Computed values

compound	symmetry	theory	remark	result
C<sub>7</sub>H<sub>9</sub>N	Fdd2, no. 43	r2SCAN+D3(BJ)	-	volume of the conventional unit cell 1222 Å³; number of formula units Z 8
AlGa<sub>2</sub>AsSb<sub>2</sub>	Imm2, no. 44	DFT (PBEsol)	-	unit-cell volume 319.9 Å³; number of formula units Z 2
Na6CdBr8	Fm-3m	SevenNet-l3i5+D3(BJ) (machine-learned potential)	-	cell volume 1628 Å³; number of atoms in the cell 60
ZrTiHfN3	Imm2	TM	-	cell volume (Z = 2) 133.0 Å³; volume per atom 11.09 Å³
Al<sub>7</sub>TiB<sub>4</sub>	P-3m1, no. 164	DFT (r2SCAN)	-	volume of the conventional unit cell (12 atoms) 150.8 Å³; volume per atom 12.57 Å³
KBr<sub>2</sub>Cl	P4/mmm, no. 123	PET-MAD-S 1.6 (machine-learned potential)	-	cell volume 158.7 Å³; number of atoms in the cell 4
LaYAg2	Fm-3m	DFT (r2SCAN)	-	cell volume (16 atoms) 413.9 Å³
NdLaB<sub>8</sub>C<sub>4</sub>	I4/mmm, no. 139	SevenNet-0 (machine-learned potential)	not the ground state; doubtful: it relaxed to a cell whose proportions differ from the given one's by over 8%	unit cell volume (Z = 2) 271.1 Å³
Cu<sub>2</sub>PtPd<sub>2</sub>Mn<sub>2</sub>	C2/m, no. 12	DFT (r2SCAN)	-	volume of the unit cell (14 atoms) 195.3 Å³
Li3Co(CO3)(PO4)	P21/m	r2SCAN+U	-	unit-cell volume (26 atoms) 261.0 Å³
V<sub>2</sub>BAs	P6<sub>3</sub>/mmc, no. 194	DFT (PBE)	-	volume of the unit cell (8 atoms) 99.12 Å³; volume per atom 12.39 Å³
B33 PtHf	-	vdW-DF3-opt2	-	unit cell volume (8 atoms) 148.3 Å³
AlSrBaSbO<sub>6</sub>	F-43m, no. 216	DFT (r2SCAN)	-	unit cell volume 488.4 Å³; number of formula units Z 4; volume per atom 12.21 Å³
Sn2HfGeN4	Cm	PET-OMat-S (machine-learned potential)	-	unit-cell volume (16 atoms) 254.0 Å³
FeNb2O6	C2/m	PET-OMat-S (machine-learned potential)	-	unit cell volume (Z = 2) 235.9 Å³; volume per atom 13.10 Å³
AlInPAs	Pmm2, no. 25	PET-MAD-S 1.6 (machine-learned potential)	-	cell volume V 96.87 Å³; number of formula units Z 1
ordered W<sub>0.75</sub>Mo<sub>0.25</sub>S<sub>2</sub>	P-6m2, no. 187	rev-vdW-DF2	-	unit cell volume (12 atoms) 215.4 Å³; volume per atom 17.95 Å³
VCdO<sub>3</sub>	Cmcm, no. 63	DFT (r2SCAN)	-	unit-cell volume 325.9 Å³; number of atoms in the cell 20; volume per atom 16.30 Å³
(NH4)2K3Al4TaF22	P1	hybrid DFT (HSE06)	-	volume of the conventional unit cell 484.0 Å³; number of atoms in the cell 40
ordered YTe<sub>0.5</sub>S<sub>0.5</sub>	P6<sub>3</sub>/mmc, no. 194	DFT (r2SCAN)	-	conventional cell volume (8 atoms) 199.2 Å³
Li<sub>5</sub>RbH<sub>4</sub>At<sub>2</sub>	C222, no. 21	DFT (r2SCAN)	-	cell volume (24 atoms) 446.7 Å³
CuIn	Imma	DFT (r2SCAN)	-	cell volume (Z = 4) 141.6 Å³; volume per atom 17.70 Å³
SnNiTi<sub>5</sub>Ge	Amm2, no. 38	PET-OMat-S (machine-learned potential)	-	unit cell volume 263.4 Å³; number of atoms in the cell 16
Al<sub>2</sub>InP<sub>2</sub>N	Imm2, no. 44	DFT (r2SCAN)	-	volume of the unit cell 219.1 Å³; number of formula units Z 2; volume per atom 18.26 Å³
RhFeTiGe	F-43m, no. 216	WC	-	volume of the unit cell (Z = 4) 210.2 Å³
GaIn<sub>3</sub>SeS<sub>3</sub>	Pm, no. 6	r2SCAN+rVV10	-	unit cell volume 189.1 Å³; number of formula units Z 1
PdNi<sub>3</sub>Pt<sub>4</sub>Mg	Fmm2, no. 42	EAM (force field)	-	cell volume V (36 atoms) 506.5 Å³
CSi<sub>3</sub>	P-4m2, no. 115	PET-OMat-S (machine-learned potential)	-	unit cell volume (4 atoms) 59.58 Å³
Y<sub>2</sub>ZnGeN<sub>4</sub>	Fmm2, no. 42	DFT (PBEsol)	-	volume of the unit cell 465.0 Å³; number of atoms in the cell 32
InYNa<sub>2</sub>Se<sub>4</sub>	P2/m, no. 10	PET-OMat-S (machine-learned potential)	-	cell volume V (8 atoms) 204.9 Å³
Zr6CN5	C2/m	DFT (r2SCAN)	-	unit cell volume (24 atoms) 293.9 Å³
TaLaO<sub>4</sub>	P-4m2, no. 115	MACE-MPA-0 (machine-learned potential)	-	unit cell volume (6 atoms) 75.77 Å³; volume per atom 12.63 Å³